{"compound": "Mg3Mo2O9", "space_group": "Pnma", "method": "derived from HSE06, and from the study of self-trapping (r²SCAN, with the carrier's self-interaction removed), with any spin-orbit correction", "calculated conduction band minimum relative to the small hole polaron level, with any spin-orbit correction to Eg [eV]": 2.80}
{"compound": "KSbF5", "space_group": "P1", "method": "derived from HSE06, and from the study of self-trapping (r²SCAN+rVV10, with the carrier's self-interaction removed), with any spin-orbit correction", "calculated conduction band minimum relative to the small hole polaron level, with any spin-orbit correction to Eg [eV]": 1.88}